Simulation summary

Compound; Symmetry; Functional; Result
CoSbS; P2_13, no. 198; SevenNet-l3i5 (machine-learned potential); "unit cell volume 200.0 Å³; number of atoms in the cell 12; volume per atom 16.66 Å³"
Ca2LaPt2; I4/mmm; SCAN+rVV10; "unit cell volume 249.6 Å³; number of formula units Z 2"
La4AgZn2Al; R-3m, no. 166; r2SCAN; "unit cell volume (hexagonal axes) 651.8 Å³; number of atoms in the cell 24"
TiS3; P2_1/m, no. 11; PBEsol; unit cell volume (Z = 2) 145.0 Å³
RbAuPo; Cmcm, no. 63; r2SCAN+rVV10; "unit cell volume 466.1 Å³; number of atoms in the cell 12"
ScCuZnAl; F-43m, no. 216; r2SCAN+rVV10; unit cell volume (Z = 4) 241.6 Å³
InAlAsP; P3m1, no. 156; PBE; "unit cell volume 99.76 Å³; number of atoms in the cell 4"
Sn2Ge3; C2/m, no. 12; PBEsol; "unit cell volume 546.1 Å³; number of formula units Z 4; volume per atom 27.30 Å³"
Hg2SSe; P-4m2, no. 115; PET-OMat-S (machine-learned potential); unit cell volume (4 atoms) 115.5 Å³
Ca(OH)2; C2/c; r2SCAN+rVV10; "unit cell volume 379.6 Å³; number of formula units Z 8"
CuAg3Al3; R3m, no. 160; PBEsol; "unit cell volume (hexagonal axes) 326.4 Å³; number of formula units Z 3"
Sr4ZnMg; P4/mmm; HSE12s; "unit cell volume 248.6 Å³; number of formula units Z 1; volume per atom 41.44 Å³"
Ba2Pd4GaSn; P-3m1, no. 164; r2SCAN+rVV10; "unit cell volume 195.8 Å³; number of atoms in the cell 8"
SrHfO3; R3m, no. 160; PBE; "unit cell volume (hexagonal axes) 212.7 Å³; number of atoms in the cell 15; volume per atom 14.18 Å³"
W3MoSe4Te4; Pm, no. 6; rev-vdW-DF2; "unit cell volume 278.5 Å³; number of formula units Z 1"
CuGa2Te4; P-42m, no. 111; LDA; "unit cell volume 191.4 Å³; number of formula units Z 1"